First-principles data

* orthorhombic VRh2 (space group Pnma, #62): DFT (r2SCAN) EFG V_zz (V) 2.68 ×10²¹ V/m², asymmetry parameter η of the V EFG tensor 0.09, absolute value of the nuclear quadrupole coupling constant of vanadium 3.36 MHz, frequency of the uppermost V NQR line 0.720 MHz